{"formula": "Nb₂S₅", "sg": "C2/m, monoclinic", "xc": "DFT-r2SCAN", "cell volume V (Z = 2) [Å³]": 420.4}
{"formula": "Fe2CoGe", "sg": "F-43m", "xc": "DFT-r2SCAN", "cell volume V (Z = 4) [Å³]": 184.3, "volume per atom [Å³]": 11.52}
{"formula": "Ti₄FeZn", "sg": "P4/mmm, tetragonal", "xc": "DFT-r2SCAN", "cell volume V (6 atoms) [Å³]": 90.31}
{"formula": "BaAgP", "sg": "P-6m2", "xc": "HSEsol", "cell volume V [Å³]": 75.84, "number of atoms in the cell": 3}
{"formula": "TiW₂NbC₄", "sg": "Pmm2, orthorhombic", "xc": "DFT-HSE06", "cell volume V [Å³]": 82.56, "number of formula units Z": 1}
{"formula": "TaNb₂Co₆Ga₃", "sg": "Immm, orthorhombic", "xc": "MACE-MPA-0 (machine-learned potential)", "cell volume V [Å³]": 313.3, "number of formula units Z": 2}
{"formula": "lead metaantimonate", "sg": "P3̄1m, trigonal", "xc": "DFT-PBEsol", "cell volume V [Å³]": 131.3, "number of atoms in the cell": 9}
{"formula": "BiSb₃Se₂Te₄", "sg": "R3m, rhombohedral", "xc": "MACE-MPA-0+D3(BJ) (machine-learned potential)", "cell volume V (hexagonal axes, Z = 3) [Å³]": 908.0, "volume per atom [Å³]": 30.27}
{"formula": "MnGa₃Nb₁₁WO₃₆", "sg": "P1, triclinic", "xc": "DFT-r2SCAN", "cell volume V (52 atoms) [Å³]": 616.2}
{"formula": "Ca₂SnS₃", "sg": "P2₁/c, monoclinic", "xc": "DFT-HSE06", "cell volume V (24 atoms) [Å³]": 575.5}
{"formula": "Ag₃Al", "sg": "Fm3̄m, cubic", "xc": "DFT-r2SCAN", "cell volume V (Z = 4) [Å³]": 267.2}
{"formula": "tetragonal KN3", "sg": "I4/mcm", "xc": "PET-OMAD-S (machine-learned potential)", "cell volume V (Z = 4) [Å³]": 258.7}
{"formula": "TiRu₂IrAl₂", "sg": "Cmmm, orthorhombic", "xc": "optPBE-vdW", "cell volume V (Z = 2) [Å³]": 168.9, "volume per atom [Å³]": 14.07}
{"formula": "Pt2BeAg", "sg": "Fm-3m", "xc": "optB88-vdW", "cell volume V [Å³]": 233.3, "number of formula units Z": 4}
{"formula": "Rb₃TlCu₂Nb₂O₂Te₆", "sg": "P2₁, monoclinic", "xc": "DFT-r2SCAN", "cell volume V (32 atoms) [Å³]": 1077}
{"formula": "ZnNiIn₄O₈", "sg": "F4̄3m, cubic", "xc": "DFT-PBEsol", "cell volume V [Å³]": 709.1, "number of formula units Z": 4}
{"formula": "AuAlAsBr", "sg": "Cc, monoclinic", "xc": "DFT-PBEsol", "cell volume V (Z = 4) [Å³]": 445.2}
{"formula": "CaScGeH", "sg": "P6̄m2, hexagonal", "xc": "DFT (LDA)", "cell volume V [Å³]": 72.32, "number of formula units Z": 1}
{"formula": "Hf5Zr2N2", "sg": "C2/m", "xc": "DFT-r2SCAN", "cell volume V (Z = 2) [Å³]": 327.1, "volume per atom [Å³]": 18.17}
{"formula": "Ca₃SnTe₄", "sg": "I4̄2m, tetragonal", "xc": "DFT-HSE06", "cell volume V (Z = 2) [Å³]": 719.0}
{"formula": "LuNaSSe", "sg": "R3̄m, rhombohedral", "xc": "r2SCAN+D4", "cell volume V (hexagonal axes, 24 atoms) [Å³]": 562.0}
{"formula": "SnCdSe₂", "sg": "P4/mmm, tetragonal", "xc": "PET-OMAD-S (machine-learned potential)", "cell volume V (4 atoms) [Å³]": 96.54, "volume per atom [Å³]": 24.13}
{"formula": "Fe₂Pt₃Pd₃", "sg": "P4mm, tetragonal", "xc": "PET-OMat-S (machine-learned potential)", "cell volume V [Å³]": 118.3, "number of formula units Z": 1}
{"formula": "hcp technetium", "xc": "r2SCAN+D4", "cell volume V (2 atoms) [Å³]": 28.24}